First-principles data

When intermetallic MnAl$_{6}$ (Cmcm) (uniaxial [010] strain of -2.4%, laterally clamped) is calculated with r²SCAN, the average nearest-neighbour interatomic distance is 2.456 Å, the minimum distance from Mn to its nearest neighbors is 2.384 Å and the maximum first-shell bond length around manganese is 2.598 Å. When C$_{15}$H$_{9}$F$_{5}$N$_{2}$O$_{2}$ (P-1) is calculated with r²SCAN+rVV10, the average C Bader charge is 0.46 e, the average H Bader charge is 0.17 e, the average O Bader charge is -1.24 e, the average N Bader charge is -1.33 e and the average F Bader charge is -0.67 e. When intermetallic MnNi$_{12}$Cu$_{3}$ (P4/mmm) is calculated with r²SCAN, the cell volume per atom is 10.8 Å^3/atom. When intermetallic Zr$_{6}$ZnGa (Pm-3) is calculated with r²SCAN, the magnetic moment is 0.00 Bohr magnetons per atom. When the (As$_{\mathrm{Si}}$ + F$_{\mathrm{i}}$) complex in α-quartz silica (P3$_{2}$21) is calculated with HSE06, the (+1/0) CTL above the VBM is 0.21 eV and the donor ionization energy (+1/0) is 7.57 eV. When Pd2Al (C2/m) is calculated with optB86b-vdW (remark: doubtful: it includes the strain energy of another functional's geometry), the ΔE$_{f}$ is -0.76 eV per atom. We ran DD-RSH-CAM on S on F's site in Ag2Zn3F8 (C2/m) (site 4i at 0.1 0 0.67) (remark: further charges may be stable) and found that its acceptor ionization energy (0/−1) is 3.50 eV and its (0/−1) CTL below the CBM is 3.51 eV. When MnCo2Ga4 (Cmmm) is calculated with r²SCAN, the cell volume per atom is 13.6 Å^3/atom. When ZnNaAsS$_{3}$ (P2$_{1}$/m) is calculated with r²SCAN+rVV10, the n-type DOS effective mass is 0.87 m₀, the effective density of states for electrons at room temperature is 2e+19 per cm³, the energy separation to the next conduction band is 0.79 eV, the hole effective mass is 1.1 m₀, the m*$_{DOS}$,h is 2.9 m₀ and the effective DOS N$_{v}$ (T = 300 K) is 1.3e+20 per cm³. We ran HSE06 on the (100) surface of PbZr3O7 (P21/m) (ending in O over ZrO, from the bulk band edges) and found that its E$_{vac}$ − E$_{CBM}$ is 2.14 eV. We ran r²SCAN+rVV10 on InBa$_{2}$TeS$_{5}$ (Cmc2$_{1}$) (remark: has imaginary modes; without LO-TO splitting) and found that its highest-frequency Γ mode without LO–TO splitting is 334 cm-1. We ran r²SCAN on Pt2AgZn3 (P4/mmm) and found that its density of states at the Fermi level is 0.23 per eV per atom. When ZrPd4Zn2Ga (P4/mmm) is calculated with r²SCAN, the modulus of the palladium nuclear quadrupole coupling e²Qq/h is 104 MHz, the highest Pd NQR frequency is 31.0 MHz, the Ga-site V$_{zz}$ is 1.82 ×10²¹ V/m², the η$_{Q}$(Ga) is 0.00, the modulus of the gallium nuclear quadrupole coupling e²Qq/h is 7.54 MHz and the highest Ga NQR frequency is 3.77 MHz. We ran r²SCAN on Ti5Mn3 (P4/mmm) (remark: metallic, and in good metals electrons carry most of the heat) and found that its Pugh's ratio B/G is 3.15, its longitudinal wave speed c$_{L}$ is 5.46 km/s, its transverse elastic wave velocity v$_{t}$ is 2.58 km/s, its v$_{m}$ is 2.90 km/s, its Debye temperature (Θ$_{D}$) is 355 K and its κ$_{L}$,min is 1.0 W/(m K). When the barium palladium silver antimonide Ba$_{2}$PdAgSb$_{2}$ (P-6m2) is calculated with r²SCAN+rVV10, the ratio of absorption cross-section to particle volume for a small sphere suspended in water at wavelengths of 400 to 700 nm is 18 μm²/μm³ and the ratio of absorption cross-section to particle volume for a small sphere suspended in water at wavelengths of 700 to 1350 nm is 9.0 μm²/μm³. When the magnesium iron vanadium oxide Mg$_{14}$FeVO$_{16}$ (Pmmm) is calculated with r²SCAN+U shifted to the HSE06 gap, the refractive index n (λ → ∞) is 1.77, the high-frequency dielectric constant ε$_{∞}$ is 3.12, the refractive index at 589 nm is 1.79, the long-wavelength Δn is 0.035, the refractive-index anisotropy at 589 nm is 0.058 and the reciprocal dispersive power is 31.